{"compound": "Fe8Ge", "space_group": "I4/mmm", "method": "r²SCAN", "magnetic moment per formula unit [μB]": 21.27}
{"compound": "PdHgF4", "space_group": "P2_1/c", "method": "r²SCAN", "total magnetic moment per formula unit [μB]": 0.00}
{"compound": "Pb2Pd3S2", "space_group": "Pmna", "method": "PBE", "total magnetic moment [μB per formula unit]": 0.00}
{"compound": "Cr2ScGe2", "space_group": "I4/mmm", "method": "LDA", "net magnetisation per formula unit [Bohr magnetons]": 0.00}
{"compound": "Ir5Fe", "space_group": "Cmmm", "method": "TPSS", "magnetic moment [μB per formula unit]": 0.00}
{"compound": "manganese telluride", "space_group": "Cmc2_1", "method": "optB88-vdW+U", "magnetic moment [μB/formula unit]": 0.00}
{"compound": "InMn4Nb", "space_group": "F-43m", "method": "HSE12s", "remark": "other calculations of this phase find no net moment", "magnetic moment [μB/formula unit]": 14.02}
{"compound": "HfVO4", "space_group": "I41md", "method": "r²SCAN", "magnetic moment per formula unit [μB]": 1.00}
{"compound": "Ga4Co5Fe", "space_group": "P4/mmm", "method": "r²SCAN", "magnetic moment [μB/formula unit]": 5.05}
{"compound": "Na4AgF5", "space_group": "Immm", "method": "r²SCAN", "total magnetic moment [μB per formula unit]": 0.00}
{"compound": "AlCu2Mo", "space_group": "F-43m", "method": "PBEsol", "remark": "another spin order may be lower", "total spin moment [μB per formula unit]": 1.03}
{"compound": "SrCaAl", "space_group": "Cmcm", "method": "r²SCAN", "total spin moment per formula unit [μB]": 0.40}
{"compound": "Pt3Pd3Cr2", "space_group": "Fmmm", "method": "PBEsol", "remark": "another spin order may be lower", "magnetic moment per formula unit [μB]": 5.12}
{"compound": "Ir7Fe", "space_group": "Fm-3m", "method": "r²SCAN", "net moment [μB/formula unit]": 0.00}
{"compound": "AlNi8", "space_group": "I4/mmm", "method": "r²SCAN", "total magnetic moment [μB per formula unit]": 3.97}
{"compound": "Cu3Ac", "space_group": "Pnma", "method": "r2SCAN+rVV10", "magnetic moment per formula unit [μB]": 0.00}
{"compound": "orthorhombic barium metaplumbate", "method": "PBE", "total spin moment [μB/formula unit]": 0.00}
{"compound": "ScZnTlSe3", "space_group": "R3m", "method": "HSE06", "net moment [μB/formula unit]": 0.00}
{"compound": "Mn7F16", "space_group": "R-3", "method": "r²SCAN", "total spin moment [μB per formula unit]": 0.00}
{"compound": "AgBaSF", "space_group": "P4/nmm", "method": "r²SCAN", "magnetic moment [μB per formula unit]": 0.00}
{"compound": "IrFeV2", "space_group": "P-4m2", "method": "r²SCAN", "total magnetic moment [μB per formula unit]": 0.00}
{"compound": "Mo2SiO4", "space_group": "Fddd", "method": "r2SCAN+U", "magnetic moment per formula unit [μB]": 0.00}
{"compound": "NH4EuS2O8", "space_group": "P2_1/c", "method": "r2SCAN+rVV10", "magnetic moment per formula unit [μB]": 6.00}
{"compound": "Ni4CaO8", "space_group": "R-3m", "method": "r2SCAN+SOC", "remark": "other calculations of this phase find no net moment", "total spin moment [μB/formula unit]": 1.98}
{"compound": "Na2Y3AgTe6", "space_group": "C2/m", "method": "r2SCAN+rVV10", "net magnetic moment [μB per formula unit]": 0.00}
{"compound": "Cs2KMn3F9", "space_group": "R3m", "method": "PBE+U", "remark": "another spin order may be lower", "net magnetic moment [μB per formula unit]": 5.00}
{"compound": "NiYSi", "space_group": "Pnma", "method": "r²SCAN", "net moment per formula unit [μB]": 0.00}
{"compound": "SnPbSb2Te2", "space_group": "P3m1", "method": "PBEsol", "total magnetic moment [μB per formula unit]": 0.00}
{"compound": "OsMgB2", "space_group": "Pnma", "method": "r²SCAN", "total magnetic moment [μB per formula unit]": 0.00}
{"compound": "MnCaSb2", "space_group": "I4/mmm", "method": "PBE", "remark": "not the ground state", "net moment [μB/formula unit]": 3.48}
{"compound": "MnMg2N2", "space_group": "Ibca", "method": "r2SCAN+rVV10", "magnetic moment [μB per formula unit]": 0.00}
{"compound": "tetragonal SFMO", "space_group": "I4/m", "method": "HSE06", "magnetic moment [μB per formula unit]": 4.0}